First-principles data

DFT (LDA) run on CaPt3Al2 (space group No. 191) finished: cell volume V = 102.6 Å³, number of formula units Z = 1, volume per atom = 17.09 Å³